DFT results

* SrCu2GeS4 (P3221, trigonal), Ge_{Cu}, at the allowed chemical potentials that minimize its formation energy: r2SCAN with HSE06 band edges defect formation enthalpy with the Fermi energy at midgap 1.52 eV
* PdBr3F (C2/m, monoclinic): r2SCAN 450 nm reflectance 31 %, 550 nm reflectance 36 %, 633 nm reflectance 38 %, 650 nm reflectance 39 %
* Zr3NiIr2ZnIn2 (Amm2): r2SCAN absorptive part ε2 of the interband dielectric function averaged from 800 to 2500 nm 35
* La2MgSn8 (P4/mmm, tetragonal): r2SCAN electric field gradient Vzz at La 2.51 ×10²¹ V/m², EFG asymmetry parameter η at the La site 0.00, La quadrupolar coupling constant CQ (absolute value) 12.5 MHz, position of the highest-frequency peak in the lanthanum NQR spectrum 2.68 MHz, electric field gradient Vzz at Mg 0.16 ×10²¹ V/m², EFG asymmetry parameter η at the Mg site 0.00
* LaTh3As4 (Cmmm, orthorhombic): r2SCAN+rVV10 imaginary dielectric function ε2 (interband only) at 3 eV 7.4, imaginary dielectric function ε2 (interband only) at 5 eV 8.7
* Cs2ThI4Br2 (C2/m, monoclinic): r2SCAN+rVV10 electric field gradient Vzz at Cs -1.70 ×10²¹ V/m², EFG asymmetry parameter η at the Cs site 0.26, Cs quadrupolar coupling constant CQ (absolute value) 0.141 MHz, position of the highest-frequency peak in the cesium NQR spectrum 0.030 MHz, electric field gradient Vzz at Th -17.2 ×10²¹ V/m², EFG asymmetry parameter η at the Th site 0.03
* InGa3N4 (P3m1, trigonal), Vac_{Ga}, Wyckoff position 1b (1/3, 2/3, 0.26), in equilibrium with the host's decomposition products: r2SCAN with HSE06 band edges defect formation enthalpy with the Fermi energy at midgap 5.78 eV
* NiPd2Pt2 (I4/mmm, tetragonal): r2SCAN product of resistivity and electron mean free path along the least favourable axis 10.6 ×10⁻¹⁶ Ω m², transport spin polarization 10 %
* LiSrBS3 (Pnma): r2SCAN electron density-of-states effective mass 1.2 m_0, CB effective density of states at 300 K 3.1e+19 per cm³, energy distance from the lowest conduction band to the next 0.25 eV, hole effective mass 1.7 m_0, density of states effective mass of holes 3.7 m_0, effective density of states at the valence band edge at 300 K 1.8e+20 per cm³
* C14H12Br2O6Zn (C2/c, monoclinic): HSE06 calculated energy gap 4.42 eV
* Sr8Sb5S (I-4): r2SCAN+rVV10 (remark: metallic, and in good metals electrons carry most of the heat) ratio of bulk to shear moduli (K/G) 1.97, longitudinal acoustic velocity 3.55 km/s, transverse speed of sound 1.96 km/s, mean acoustic wave velocity 2.18 km/s, θ_Debye 200 K, minimum lattice thermal conductivity κ_min 0.40 W/mK
* GeTe (R-3m, rhombohedral), isolated sheet, 3L: rVV10 energy of cleavage 0.38 J/m2
* AgPb(BF4)F2 (P1, triclinic): r2SCAN+rVV10 electric field gradient Vzz at Ag -11.3 ×10²¹ V/m², EFG asymmetry parameter η at the Ag site 0.44, electric field gradient Vzz at Pb 19.7 ×10²¹ V/m², EFG asymmetry parameter η at the Pb site 0.08, electric field gradient Vzz at B -0.035 ×10²¹ V/m², EFG asymmetry parameter η at the B site 0.49
* La8IrAl2 (C2/m, monoclinic): r2SCAN modulus of rigidity 15.7 GPa, Young's modulus E 41.9 GPa, lateral contraction ratio ν 0.34, theoretical density 6.70 g/cc, bulk modulus 42.2 GPa, universal anisotropic index 1.0
* LaAu2Ag2 (I4/mmm), (101) surface, 11.5 Å film: r2SCAN mean NN distance 2.846 Å, film thickness (nucleus to nucleus) 10.41 Å, minimum nearest-neighbour distance 2.763 Å
* Na2PtS2 (Cmc21, orthorhombic), absolute temperature 300 K: r2SCAN median group velocity of heat-carrying phonons along the direction of highest thermal conductivity 2.5 km/s, median lifetime of heat-carrying phonons along the direction of highest thermal conductivity 4.5 ps